Calculated properties

Formula; Symmetry; Functional; Remark; Result
LaHf₂Ga₂; I4/mmm, #139; PET-OMat-S (machine-learned potential); -; "unit-cell volume 234.2 Å³; number of formula units Z 2"
Cu₃AgCd₂I₈; C2, #5; r2SCAN; -; "unit-cell volume 964.7 Å³; number of formula units Z 2"
Co4Cu; Immm; MEAM (force field); -; unit-cell volume (Z = 2) 112.9 Å³
lead titanate (PbTiO₃); P2₁/m, #11; PET-OMAD-S (machine-learned potential); -; "unit-cell volume 154.1 Å³; number of atoms in the cell 10"
TaCo₅Zn₄; P4/mmm, #123; HSE06; doubtful: the cell isn't fully relaxed; "unit-cell volume 135.1 Å³; number of atoms in the cell 10"
vanadium dioxide (VO₂); P3₁21, #152; PET-OMat-S (machine-learned potential); -; unit-cell volume (9 atoms) 174.2 Å³
GaAlP2; P-4m2; LDA; -; "unit-cell volume 79.64 Å³; number of atoms in the cell 4"
scheelite-type rubidium perrhenate; -; r2SCAN; -; unit-cell volume (24 atoms) 450.6 Å³